DFT results

* Au2CoIn2 in P3m1: DFT (PBEsol) magnetization M 0.19 Bohr magnetons per atom
* Pd2CuIn2 in C2/m, on the lattice of Au2CuIn2: PBEsol+DMFT largest paramagnetic-state d-shell local moment at long times 0.014 μ_B, max. d-shell μ_inst 0.630 μ_B, ratio of the quasiparticle effective mass to the band mass 1.015
* Cs3H2I in P-3m1: DFT (PBEsol) direction-averaged optical dielectric constant 3.159, directionally averaged long-wavelength refractive index 1.778, Δn (ne − no) 0.017
* AuNbTi in P4/nmm: MACE-MPA-0 (machine-learned potential) lowest zone-centre optic mode frequency (negative when imaginary) 77.32 cm⁻¹